Compound & System & Method & Surface energy [J/m²] \\
\hline
double perovskite Sr$_{2}$AlTaO$_{6}$ & (110) surface plane & r2SCAN & 1.65 \\